crystal & method & remark & result \\
\hline
glassy Si₀.₃₇La₀.₃₆Hf₀.₂₇O₁.₈₂ & r²SCAN+rVV10 & a learned potential made the glass; this method failed its lab check; its conductivities tend to be low & Allen-Feldman thermal conductivity (100 K) 0.345 W/(m K); Allen-Feldman thermal conductivity (150 K) 0.455 W/(m K); Allen-Feldman thermal conductivity (200 K) 0.532 W/(m K); Allen-Feldman thermal conductivity (250 K) 0.587 W/(m K); Allen-Feldman thermal conductivity (400 K) 0.678 W/(m K); Allen-Feldman thermal conductivity (500 K) 0.709 W/(m K) \\
glassy B₄₅C₁₀N₄₅ (mass density 1.925 g cm⁻³) & r²SCAN+rVV10 & a learned potential made the glass; this method failed its lab check; its conductivities tend to be low & Allen-Feldman thermal conductivity (100 K) 0.373 W/(m K); Allen-Feldman thermal conductivity (150 K) 0.626 W/(m K); Allen-Feldman thermal conductivity (200 K) 0.881 W/(m K); Allen-Feldman thermal conductivity (250 K) 1.12 W/(m K); Allen-Feldman thermal conductivity (400 K) 1.64 W/(m K); Allen-Feldman thermal conductivity (500 K) 1.86 W/(m K) \\
glassy Hf₀.₅₉Al₀.₄₁OxNy (N/(N+O) = 0.49) & r²SCAN+rVV10 & a learned potential made the glass; this method failed its lab check; its conductivities tend to be low & Allen-Feldman thermal conductivity (600 K) 0.958 W/(m K) \\
amorphous B60N32Si8 at 2.116 g/cm³ & r²SCAN+rVV10 & a learned potential made the glass; this method failed its lab check; its conductivities tend to be low & Allen-Feldman thermal conductivity (600 K) 1.72 W/(m K) \\
glassy Zr₀.₇₂Si₀.₂₈O₂ & r²SCAN+rVV10 & a learned potential made the glass; this method failed its lab check; its conductivities tend to be low & Allen-Feldman thermal conductivity (600 K) 1.04 W/(m K) \\